Computed values

Q: What does r2SCAN+rVV10 give for cubic Cs$_2$TlAsBr$_6$ in Fm$\bar{3}$m?
A: The total magnetic moment is 0.00 μB per formula unit.

Q: What does PBE+U give for orthorhombic Li$_2$BeCrO$_4$ in C222$_1$ (remark: another spin order may be lower)?
A: The total magnetic moment is 2.0 μB per formula unit.

Q: What does DFT (r2SCAN) give for orthorhombic UMnAl$_2$ in Cmcm?
A: The total magnetic moment is 1.18 μB per formula unit.

Q: What does hybrid DFT (HSE06) give for LaCo4Al in Cmmm (remark: other calculations of this phase find no net moment)?
A: The total magnetic moment is 7.61 μB per formula unit.

Task: estimate the DFT (r2SCAN) result for hexagonal CsCdP in P6$_3$/mmc.
Answer: total magnetic moment 0.00 μB per formula unit

Q: What does DFT (r2SCAN) give for monoclinic LiTeOF$_5$ in C2/m?
A: The total magnetic moment is 0.00 μB per formula unit.

Q: What does r2SCAN+rVV10 give for anti-K2NiF4-type Ca$_4$As$_2$O?
A: The total magnetic moment is 0.00 μB per formula unit.

Task: estimate the DFT (r2SCAN) result for SrPbSiO4 in P212121.
Answer: total magnetic moment 0.00 μB per formula unit

Task: estimate the r2SCAN+rVV10 result for monoclinic MnRhSb$_6$ in C2/m.
Answer: total magnetic moment 0.00 μB per formula unit

Task: estimate the TASK result for rhombohedral La$_2$MnAlO$_6$ in R$\bar{3}$ (remark: another spin order may be lower).
Answer: total magnetic moment 4.00 μB per formula unit

Task: estimate the DFT (r2SCAN) result for hexagonal ScZrTc$_4$ in P6$_3$mc.
Answer: total magnetic moment 0.00 μB per formula unit

Task: estimate the r2SCAN+rVV10 result for rhombohedral SrSiF$_6$ in R$\bar{3}$m.
Answer: total magnetic moment 0.00 μB per formula unit

Q: What does DFT (PBEsol) give for monoclinic MnFe$_4$Co$_3$ in Pm (remark: another spin order may be lower)?
A: The total magnetic moment is 17.26 μB per formula unit.

Task: estimate the hybrid DFT (HSE06) result for orthorhombic CsMn$_4$AsSe$_3$ in Amm2.
Answer: total magnetic moment 0.00 μB per formula unit

Q: What does DFT (PBEsol) give for rhombohedral Mn$_5$Fe$_3$ in R32 (remark: another spin order may be lower)?
A: The total magnetic moment is 7.44 μB per formula unit.

Task: estimate the optPBE-vdW result for hexagonal CoMoN$_2$ in P6$_3$/mmc (remark: other calculations of this phase find no net moment).
Answer: total magnetic moment 2.88 μB per formula unit

Q: What does PBE+U give for Sr2Cr4O9F2 in C2/m (remark: another spin order may be lower)?
A: The total magnetic moment is 8.01 μB per formula unit.

Q: What does r2SCAN+rVV10 give for tetragonal RbMn$_2$SbTe in I4mm?
A: The total magnetic moment is 0.00 μB per formula unit.

Q: What does r2SCAN+rVV10 give for hexagonal NiHf$_2$GeTe$_5$ in P6$_3$/mmc?
A: The total magnetic moment is 0.00 μB per formula unit.

Task: estimate the r2SCAN+rVV10 result for monoclinic CsTaBr$_2$Cl$_4$ in C2/c.
Answer: total magnetic moment 0.00 μB per formula unit

Q: What does PBE+U give for tetragonal Y$_2$Co$_2$O$_3$S$_3$ in P$\bar{4}$m2 (remark: another spin order may be lower)?
A: The total magnetic moment is 4.10 μB per formula unit.

Q: What does PBE+U give for trigonal Ag$_2$VOF$_5$ in P3$_1$?
A: The total magnetic moment is 0.00 μB per formula unit.

Q: What does r2SCAN+rVV10 give for rhombohedral Cs$_2$Au in R3m (remark: the magnetic order is undecided)?
A: The total magnetic moment is 0.50 μB per formula unit.

Task: estimate the hybrid DFT (HSE06) result for LiGaSi2N4 in I-4.
Answer: total magnetic moment 0.00 μB per formula unit

Q: What does DFT (r2SCAN) give for tetragonal Mg$_2$Pt$_2$Al in I4/mmm?
A: The total magnetic moment is 0.00 μB per formula unit.

Task: estimate the DFT (r2SCAN) result for monoclinic Na$_5$Mn$_7$O$_{16}$ in P2/m (remark: another spin order may be lower).
Answer: total magnetic moment 22.01 μB per formula unit

Q: What does DFT (r2SCAN) give for monoclinic BaY$_2$WTe$_6$ in Pm?
A: The total magnetic moment is 0.00 μB per formula unit.

Q: What does r2SCAN+rVV10 give for orthorhombic Ca$_2$Fe$_2$O$_5$ in Ima2?
A: The total magnetic moment is 0.00 μB per formula unit.

Task: estimate the r2SCAN+U result for CuMn(CO3)2 in P2/c.
Answer: total magnetic moment 0.00 μB per formula unit

Task: estimate the DFT (r2SCAN) result for tetragonal Mg$_4$ZnS$_5$ in I$\bar{4}$m2.
Answer: total magnetic moment 0.00 μB per formula unit

Q: What does DFT (r2SCAN) give for K3TmV2O8 in P-3m1 (remark: 4f moments left out)?
A: The total magnetic moment is 0.00 μB per formula unit.

Q: What does DFT (PBEsol) give for monoclinic CrNbN$_2$ in Cm?
A: The total magnetic moment is 0.00 μB per formula unit.